DFT results

DFT-r2SCAN predicts that monoclinic HfP2O7 (P21/c, no. 14) has a unit cell volume of 591.2 Å³ and a number of atoms in the cell of 40.
r2SCAN+rVV10 predicts that Zn3SiAs2Te2 (C2) has a unit cell volume (16 atoms) of 393.3 Å³.
PET-OMat-S (machine-learned potential) gives orthorhombic ZrSSe (Imma, no. 74) a unit cell volume of 606.0 Å³ and a number of formula units Z of 8.
DFT-r2SCAN predicts that Cu3SbSe4 (I-42m) has a unit cell volume (Z = 2) of 362.4 Å³.
EAM (force field) predicts that orthorhombic intermetallic FeCo7 (Cmm2, no. 35) has a unit cell volume of 178.5 Å³ and a number of atoms in the cell of 16.
vdW-DF3-opt2 gives rhombohedral zinc hafnium sulfide (ZnHfS3) (R-3c, no. 167) a unit cell volume (hexagonal axes, Z = 6) of 622.8 Å³ and a volume per atom of 20.76 Å³.
PET-OMat-S (machine-learned potential) gives W2IrRh (I4/mmm) a unit cell volume of 120.4 Å³ and a number of formula units Z of 2.
DFT-r2SCAN gives monoclinic intermetallic Ca4Ag3Sn (Pm, no. 6) a unit cell volume of 220.9 Å³, a number of atoms in the cell of 8 and a volume per atom of 27.61 Å³.